Within DFT (r2SCAN), wurtzite LiBr (space group P63mc) is found to have an electric field gradient (EFG) Vzz at lithium nuclei of 0.00 ×10²¹ V/m², an electric field gradient (EFG) Vzz at bromine nuclei of -0.162 ×10²¹ V/m², an electric field gradient asymmetry η at the bromine nucleus of 0.00, an absolute value of eQV_zz/h at the bromine nucleus of 1.21 MHz and a frequency of the uppermost Br NQR line of 0.604 MHz.

Within DFT (r2SCAN), NiPt9Al2 (space group P4/mmm) is found to have an electric field gradient (EFG) Vzz at aluminum nuclei of 0.13 ×10²¹ V/m², an electric field gradient asymmetry η at the aluminum nucleus of 0.43, an absolute value of eQV_zz/h at the aluminum nucleus of 0.458 MHz and a frequency of the uppermost Al NQR line of 0.133 MHz.

Pd6AlGe (space group P4/mmm) was studied in DFT (r2SCAN), where its electric field gradient (EFG) Vzz at aluminum nuclei equals -0.04 ×10²¹ V/m², its electric field gradient asymmetry η at the aluminum nucleus equals 0.00, its absolute value of eQV_zz/h at the aluminum nucleus equals 0.143 MHz, its frequency of the uppermost Al NQR line equals 0.043 MHz, its electric field gradient (EFG) Vzz at germanium nuclei equals 0.79 ×10²¹ V/m² and its electric field gradient asymmetry η at the germanium nucleus equals 0.00.

C20H18Br4Cl2I2N2O2 (space group P-1) was studied in r2SCAN+rVV10, where its electric field gradient (EFG) Vzz at chlorine nuclei equals 37.6 ×10²¹ V/m², its electric field gradient asymmetry η at the chlorine nucleus equals 0.14, its absolute value of eQV_zz/h at the chlorine nucleus equals 74.2 MHz and its frequency of the uppermost Cl NQR line equals 37.2 MHz.

Within r2SCAN+rVV10, ZrGeTe3Se (space group Cmc21, orthorhombic) is found to have an electric field gradient (EFG) Vzz at zirconium nuclei of -3.34 ×10²¹ V/m², an electric field gradient asymmetry η at the zirconium nucleus of 0.07, an absolute value of eQV_zz/h at the zirconium nucleus of 14.2 MHz, a frequency of the uppermost Zr NQR line of 4.26 MHz, an electric field gradient (EFG) Vzz at germanium nuclei of -11.9 ×10²¹ V/m² and an electric field gradient asymmetry η at the germanium nucleus of 0.11.

Within DFT (r2SCAN), Y10IrAl3 (space group P63/mmc, hexagonal) is found to have an electric field gradient (EFG) Vzz at aluminum nuclei of -1.45 ×10²¹ V/m², an electric field gradient asymmetry η at the aluminum nucleus of 0.70, an absolute value of eQV_zz/h at the aluminum nucleus of 5.15 MHz and a frequency of the uppermost Al NQR line of 1.43 MHz.

Within r2SCAN+rVV10, Ba2CaPd3Bi4 (space group P-4m2, tetragonal) is found to have an electric field gradient (EFG) Vzz at barium nuclei of 5.17 ×10²¹ V/m², an electric field gradient asymmetry η at the barium nucleus of 0.09, an absolute value of eQV_zz/h at the barium nucleus of 29.5 MHz, a frequency of the uppermost Ba NQR line of 14.8 MHz, an electric field gradient (EFG) Vzz at calcium nuclei of -0.12 ×10²¹ V/m² and an electric field gradient asymmetry η at the calcium nucleus of 0.00.

Within DFT (r2SCAN), MnNiPd3 (space group Cmcm, orthorhombic) is found to have an electric field gradient (EFG) Vzz at manganese nuclei of -1.01 ×10²¹ V/m², an electric field gradient asymmetry η at the manganese nucleus of 0.42, an absolute value of eQV_zz/h at the manganese nucleus of 8.04 MHz, a frequency of the uppermost Mn NQR line of 2.34 MHz, an electric field gradient (EFG) Vzz at nickel nuclei of 5.71 ×10²¹ V/m² and an electric field gradient asymmetry η at the nickel nucleus of 0.29.

AgCo4Se8 (space group F-43m, cubic) was studied in DFT (r2SCAN), where its electric field gradient (EFG) Vzz at silver nuclei equals 0.00 ×10²¹ V/m², its electric field gradient (EFG) Vzz at cobalt nuclei equals -0.14 ×10²¹ V/m², its electric field gradient asymmetry η at the cobalt nucleus equals 0.00, its absolute value of eQV_zz/h at the cobalt nucleus equals 1.45 MHz and its frequency of the uppermost Co NQR line equals 0.310 MHz.

SrAgZnGe2 (space group I-4m2) was studied in DFT (r2SCAN), where its electric field gradient (EFG) Vzz at zinc nuclei equals -2.42 ×10²¹ V/m², its electric field gradient asymmetry η at the zinc nucleus equals 0.00, its absolute value of eQV_zz/h at the zinc nucleus equals 7.14 MHz, its frequency of the uppermost Zn NQR line equals 2.14 MHz, its electric field gradient (EFG) Vzz at germanium nuclei equals 5.20 ×10²¹ V/m² and its electric field gradient asymmetry η at the germanium nucleus equals 0.35.

C16H14CdN4O2Se2 (space group P21/c, monoclinic) was studied in r2SCAN+rVV10, where its electric field gradient (EFG) Vzz at cadmium nuclei equals 4.15 ×10²¹ V/m², its electric field gradient asymmetry η at the cadmium nucleus equals 0.86, its electric field gradient (EFG) Vzz at oxygen nuclei equals -18.5 ×10²¹ V/m², its electric field gradient asymmetry η at the oxygen nucleus equals 0.32, its absolute value of eQV_zz/h at the oxygen nucleus equals 11.4 MHz and its frequency of the uppermost O NQR line equals 3.37 MHz.

Within r2SCAN+rVV10, Tl3Ce3FeSe8 (space group R-3m) is found to have an electric field gradient (EFG) Vzz at thallium nuclei of -7.81 ×10²¹ V/m², an electric field gradient asymmetry η at the thallium nucleus of 0.08, an electric field gradient (EFG) Vzz at iron nuclei of -0.19 ×10²¹ V/m² and an electric field gradient asymmetry η at the iron nucleus of 0.00.